DFT results

PdAgAu in C2/m by r2SCAN => Fermi-level density of states 0.30 per eV per atom
tetragonal intermetallic NbCo2Ir in No. 123 by r2SCAN => Fermi-level density of states 0.56 per eV per atom
monoclinic K2TlCeS4 (potassium thallium cerium sulfide) in No. 10 by r2SCAN+rVV10 => Fermi-level density of states 0.75 per eV per atom
tetragonal intermetallic NdCuAl3 in No. 107 by r2SCAN => Fermi-level density of states 0.25 per eV per atom
orthorhombic Sr2AgTe3 (strontium silver telluride) in No. 63 by r2SCAN+rVV10 => Fermi-level density of states 0.63 per eV per atom
InBi in Immm by r2SCAN+rVV10 => Fermi-level density of states 0.41 per eV per atom
cubic Eu3PbN (europium lead nitride) in No. 221 by r2SCAN+rVV10 => Fermi-level density of states 1.89 per eV per atom
tetragonal intermetallic Ni4PdPt4 in No. 139 by r2SCAN => Fermi-level density of states 1.20 per eV per atom